{"formula": "Pt4Sr2Ge3As", "sg": "P-4m2", "xc": "r2SCAN", "quadrupole coupling size (As) [MHz]": 66.3, "highest NQR line (As) [MHz]": 33.2}
{"formula": "Ga3Pd2IrMg3", "sg": "P-62m", "xc": "r2SCAN", "quadrupole coupling size (Ga) [MHz]": 30.0, "highest NQR line (Ga) [MHz]": 15.2}
{"formula": "Al2Ir2MnHf2Mg", "sg": "P-4m2", "xc": "r2SCAN", "quadrupole coupling size (Hf) [MHz]": 343, "highest NQR line (Hf) [MHz]": 69.2, "field gradient Vzz (Mn) [×10²¹ V/m²]": 0.08, "field gradient's asymmetry (Mn)": 0.00, "quadrupole coupling size (Mn) [MHz]": 0.600, "highest NQR line (Mn) [MHz]": 0.180}
{"formula": "ScMnRbF6", "sg": "P312", "xc": "r²SCAN+U", "quadrupole coupling size (Mn) [MHz]": 12.9, "highest NQR line (Mn) [MHz]": 3.88, "field gradient Vzz (Sc) [×10²¹ V/m²]": 0.88, "field gradient's asymmetry (Sc)": 0.00, "quadrupole coupling size (Sc) [MHz]": 4.66, "highest NQR line (Sc) [MHz]": 1.00}
{"formula": "Lu2O6S", "sg": "C2/c", "xc": "r2SCAN", "quadrupole coupling size (S) [MHz]": 1.97, "highest NQR line (S) [MHz]": 0.995}
{"formula": "PuBiCs2O6", "sg": "Fm-3m", "xc": "r²SCAN+U", "quadrupole coupling size (O) [MHz]": 5.31, "highest NQR line (O) [MHz]": 1.59}
{"formula": "LiBaBO3", "sg": "P21/c", "xc": "r2SCAN", "quadrupole coupling size (Ba) [MHz]": 51.2, "highest NQR line (Ba) [MHz]": 26.5, "field gradient Vzz (B) [×10²¹ V/m²]": 2.64, "field gradient's asymmetry (B)": 0.08, "quadrupole coupling size (B) [MHz]": 2.59, "highest NQR line (B) [MHz]": 1.30}
{"formula": "Pd3HfSc", "sg": "C2/m", "xc": "r2SCAN", "quadrupole coupling size (Hf) [MHz]": 483, "highest NQR line (Hf) [MHz]": 103}
{"formula": "YFeIrGe2", "sg": "I-4m2", "xc": "r2SCAN", "quadrupole coupling size (Ge) [MHz]": 29.1, "highest NQR line (Ge) [MHz]": 4.80}
{"formula": "LaPdAs", "sg": "P63/mmc", "xc": "r2SCAN", "quadrupole coupling size (As) [MHz]": 62.7, "highest NQR line (As) [MHz]": 31.3}
{"formula": "Bi4Ba3O12", "sg": "Im-3m", "xc": "r2SCAN", "quadrupole coupling size (Bi) [MHz]": 104, "highest NQR line (Bi) [MHz]": 17.3, "field gradient Vzz (O) [×10²¹ V/m²]": 15.4, "field gradient's asymmetry (O)": 0.04, "quadrupole coupling size (O) [MHz]": 9.53, "highest NQR line (O) [MHz]": 2.86}
{"formula": "HfNiRu2B", "sg": "P4/mmm", "xc": "r2SCAN", "quadrupole coupling size (Ni) [MHz]": 7.24, "highest NQR line (Ni) [MHz]": 3.62, "field gradient Vzz (Ru) [×10²¹ V/m²]": 8.92, "field gradient's asymmetry (Ru)": 0.59, "quadrupole coupling size (Ru) [MHz]": 99.2, "highest NQR line (Ru) [MHz]": 28.1}
{"formula": "AmCuOSe", "sg": "P4/nmm", "xc": "r2SCAN", "quadrupole coupling size (O) [MHz]": 0.284, "highest NQR line (O) [MHz]": 0.085, "field gradient Vzz (Se) [×10²¹ V/m²]": -0.50, "field gradient's asymmetry (Se)": 0.00}
{"formula": "SnRuHf", "sg": "Pnma", "xc": "r2SCAN", "quadrupole coupling size (Ru) [MHz]": 83.7, "highest NQR line (Ru) [MHz]": 23.1, "field gradient Vzz (Sn) [×10²¹ V/m²]": 11.1, "field gradient's asymmetry (Sn)": 0.18}
{"formula": "InScMnS4", "sg": "Imma", "xc": "r2SCAN", "quadrupole coupling size (Sc) [MHz]": 3.07, "highest NQR line (Sc) [MHz]": 0.638, "field gradient Vzz (In) [×10²¹ V/m²]": -2.93, "field gradient's asymmetry (In)": 0.81, "quadrupole coupling size (In) [MHz]": 54.8, "highest NQR line (In) [MHz]": 8.62}
{"formula": "LaCaF5", "sg": "C2/c", "xc": "r2SCAN", "quadrupole coupling size (La) [MHz]": 76.9, "highest NQR line (La) [MHz]": 16.3}
{"formula": "Sc2ZrGaN", "sg": "P4/mmm", "xc": "r2SCAN", "quadrupole coupling size (Zr) [MHz]": 81.2, "highest NQR line (Zr) [MHz]": 24.4, "field gradient Vzz (Ga) [×10²¹ V/m²]": 0.86, "field gradient's asymmetry (Ga)": 0.00, "quadrupole coupling size (Ga) [MHz]": 3.56, "highest NQR line (Ga) [MHz]": 1.78}
{"formula": "ZnSrBaF6", "sg": "P-31c", "xc": "r2SCAN", "quadrupole coupling size (Sr) [MHz]": 54.2, "highest NQR line (Sr) [MHz]": 9.04, "field gradient Vzz (Zn) [×10²¹ V/m²]": 0.33, "field gradient's asymmetry (Zn)": 0.00, "quadrupole coupling size (Zn) [MHz]": 0.971, "highest NQR line (Zn) [MHz]": 0.291}
{"formula": "SrBiTeO6", "sg": "P-31c", "xc": "r2SCAN", "quadrupole coupling size (Bi) [MHz]": 182, "highest NQR line (Bi) [MHz]": 30.3, "field gradient Vzz (Te) [×10²¹ V/m²]": 2.77, "field gradient's asymmetry (Te)": 0.00, "field gradient Vzz (O) [×10²¹ V/m²]": 10.3, "field gradient's asymmetry (O)": 0.80}
{"formula": "GaIn2Au4Ba2", "sg": "I4/mmm", "xc": "r2SCAN", "quadrupole coupling size (In) [MHz]": 33.7, "highest NQR line (In) [MHz]": 5.62, "field gradient Vzz (Ga) [×10²¹ V/m²]": 9.58, "field gradient's asymmetry (Ga)": 0.00, "quadrupole coupling size (Ga) [MHz]": 39.6, "highest NQR line (Ga) [MHz]": 19.8}
{"formula": "C10H10N4OS", "sg": "P-1", "xc": "r²SCAN+rVV10", "quadrupole coupling size (S) [MHz]": 37.6, "highest NQR line (S) [MHz]": 19.5}
{"formula": "TaHf2Se6", "sg": "C2/m", "xc": "r²SCAN+rVV10", "quadrupole coupling size (Ta) [MHz]": 1087, "highest NQR line (Ta) [MHz]": 225}
{"formula": "Cr2CuBaO8", "sg": "P-1", "xc": "r²SCAN+U", "quadrupole coupling size (Cu) [MHz]": 109, "highest NQR line (Cu) [MHz]": 54.4, "field gradient Vzz (Cr) [×10²¹ V/m²]": 2.69, "field gradient's asymmetry (Cr)": 0.61, "quadrupole coupling size (Cr) [MHz]": 9.77, "highest NQR line (Cr) [MHz]": 5.18}
{"formula": "Rb3HIBr", "sg": "C2/m", "xc": "r²SCAN+rVV10", "quadrupole coupling size (I) [MHz]": 26.3, "highest NQR line (I) [MHz]": 7.87, "field gradient Vzz (Br) [×10²¹ V/m²]": -1.41, "field gradient's asymmetry (Br)": 0.95, "quadrupole coupling size (Br) [MHz]": 10.5, "highest NQR line (Br) [MHz]": 6.00}